Simulation summary

Formula	Space group	Case	Theory	Result
tetragonal Ga2IrMn2Ni3	P-4m2, tetragonal	-	BEEF-vdW	electronic density of states near the Fermi level (within about 0.2 eV) 0.498 states/eV per atom; spin polarization ratio near the Fermi energy -9.51 %; max. atomic spin moment ms 3.442 μB
rhombohedral AgF6Pt	R-3, rhombohedral	under an applied pressure of 8 GPa	MVS	electronic density of states near the Fermi level (within about 0.2 eV) 1.002 states/eV per atom
tetragonal Co2PtTi	P4/mmm, tetragonal	biaxial ε∥ = -1.5%, (001) plane	WC	electronic density of states near the Fermi level (within about 0.2 eV) 0.863 states/eV per atom; average Fermi velocity 2.426 10⁵ m/s; spin polarization ratio near the Fermi energy -72.71 %; max. atomic spin moment ms 1.110 μB
orthorhombic HfLuScTi5	Amm2, orthorhombic	-	GGA-PBEsol	electronic density of states near the Fermi level (within about 0.2 eV) 0.893 states/eV per atom